{"formula": "monoclinic intermetallic Au₅Zn₂", "sg": "C2/c, no. 15", "xc": "r2SCAN", "interband imaginary permittivity ε″ at 3 eV": 6.8, "interband imaginary permittivity ε″ at 5 eV": 4.6}
{"formula": "orthorhombic intermetallic CuZn₂", "sg": "Cmcm, no. 63", "xc": "r2SCAN", "reflectance dip wavelength [nm]": 600, "dip reflectivity R_dip [%]": 41}
{"formula": "triclinic Tm₄Zr₃O₁₂ (thulium zirconium oxide)", "sg": "P1̄, no. 2", "xc": "r2SCAN", "minimum zirconium–oxygen bond distance d_min [Å]": 2.05, "minimum thulium–oxygen bond distance d_min [Å]": 2.18}
{"formula": "tetragonal intermetallic LiPtPd₂", "sg": "P4/mmm, no. 123", "case": "constrained to the MgPtPd₂ lattice", "xc": "PBEsol", "Θ_D (elastic) [K]": 281.1}
{"formula": "orthorhombic NaInNpS₄ (sodium indium neptunium sulfide)", "sg": "Imma, no. 74", "xc": "r2SCAN+rVV10 shifted to the HSE06 gap", "calculated optical absorption onset relative to E_g [eV]": 0.21, "direct absorption onset at α = 10 μm⁻¹ [eV]": 3.70, "absorption coefficient at 589 nm from direct transitions [per μm]": 0.00, "ideal solar cell efficiency η (thickness L = 0.5 μm, direct absorption) [%]": 9.8}
{"formula": "triclinic C₃₀H₂₆Cu₃N₄O₁₀(010) slab", "sg": "P1̄, no. 2", "case": "H (out of 4 H) termination above a half-occupied layer of H, C, C, a half-occupied layer of H, C, 3 H (out of 4 H) and C, from the bulk band edges", "xc": "r2SCAN+rVV10", "E_vac − E_VBM [eV]": 4.46}
{"formula": "orthorhombic HfAs₂ (hafnium arsenide)", "sg": "Pnma, no. 62", "case": "(100) face, As termination above As and Hf", "xc": "r2SCAN", "vertical relaxation of surface arsenic (negative towards the centre of the slab) [Å]": -0.08}
{"formula": "monoclinic intermetallic BaIr₂In₈", "sg": "C2/m, no. 12", "xc": "r2SCAN", "EFG tensor eigenvalue V_zz for Ba [×10²¹ V/m²]": -4.59, "(V_xx − V_yy)/V_zz at the Ba site": 0.00, "magnitude of the Ba quadrupole coupling constant [MHz]": 26.2, "position of the highest-frequency peak in the barium NQR spectrum [MHz]": 13.1}
{"formula": "monoclinic CoTeSe₂", "sg": "P2₁/m, no. 11", "xc": "HSE06", "calculated VBM–CBM gap [eV]": 0.00}
{"formula": "monoclinic KInGe₂O₆", "sg": "C2/c, no. 15", "xc": "r2SCAN", "magnitude of the In quadrupole coupling constant [MHz]": 62.8, "position of the highest-frequency peak in the indium NQR spectrum [MHz]": 9.71, "EFG tensor eigenvalue V_zz for Ge [×10²¹ V/m²]": -8.16, "(V_xx − V_yy)/V_zz at the Ge site": 0.24, "magnitude of the Ge quadrupole coupling constant [MHz]": 38.7, "position of the highest-frequency peak in the germanium NQR spectrum [MHz]": 6.42}
{"formula": "monoclinic Rb₄Hg₂O (rubidium mercury oxide)", "sg": "C2/m, no. 12", "xc": "r2SCAN", "resistivity–mean free path product along the worst axis [×10⁻¹⁶ Ω m²]": 205}
{"formula": "tetragonal intermetallic Y₃Mg₂Zn", "sg": "P4/mmm, no. 123", "xc": "r2SCAN", "minimum yttrium–zinc bond distance d_min [Å]": 3.10, "minimum yttrium–magnesium bond distance d_min [Å]": 3.28}